Sc2Te2S (C2/c) | r²SCAN+rVV10 | total magnetic moment per formula unit 0.00 μB
Sc3BBi (Pm-3m) | r²SCAN | total magnetic moment per formula unit 0.00 μB
sodium manganese tin telluride Na2MnSnTe4 (P-4) | vdW-DF-cx | total magnetic moment per formula unit 0.00 μB
chromium silicide Cr3Si4 (I4/mmm) | r²SCAN | total magnetic moment per formula unit 0.00 μB
yttrium nickel boride Y3Ni11B4 (P6/mmm) | r²SCAN | total magnetic moment per formula unit 0.00 μB
manganese tin oxide MnSnO3 (R3c) | r²SCAN+rVV10 | total magnetic moment per formula unit 0.00 μB
LuFeNO (P4/mmm) | LDA+U (remark: another spin order may be lower) | total magnetic moment per formula unit 4.0 μB
TaSBr (P-3m1) | HSE06+D3 | total magnetic moment per formula unit 0.00 μB
Na2MnGeO4 (Pc) | r²SCAN+rVV10 | total magnetic moment per formula unit 0.00 μB
CsTc2Br9 (P-6m2) | r²SCAN+rVV10 | total magnetic moment per formula unit 0.00 μB
yttrium silver zinc arsenide YAgZnAs2 (P3m1) | r²SCAN+rVV10 | total magnetic moment per formula unit 0.00 μB
Fe3Cl8 (C2/m) | r²SCAN+U+rVV10 | total magnetic moment per formula unit 0.00 μB